Simulation summary

Crystal, Space group, Functional, Remark, Magnetic moment per formula unit [μB]
B16CoW15, #5, r²SCAN, -, 0.00
MgFe2O4, R-3m, r2SCAN+U, -, 0.00
H4LiV, #109, PBE, not the ground state, 2.00
La2NiS4, #69, MN15-L, -, 0.00
O3PrSc, #62, r²SCAN, 4f moments left out, 0.00
AgS2, #2, r2SCAN+rVV10, -, 0.00
O3PbRb2, #36, HSE06, -, 0.00
double perovskite Ba2FeMoO6, -, mBEEF, -, 4.0
Tl3AuSe2, R-3c, r2SCAN+rVV10, -, 0.00
As2InTl, #115, r2SCAN+rVV10, -, 0.00
cassiterite (O2Sn), -, HSE06, -, 0.00
Ba3GeO5, #130, r²SCAN, -, 0.00